rev-vdW-DF2 gives CsAg2RhF6 (R-3) (uniaxial strain ∥ [11-20]: +1.6%, transverse dimensions constant) an E_strain of 1.084 meV/atom and a stress along the uniaxial loading direction (positive for tension) of 1.128 GPa.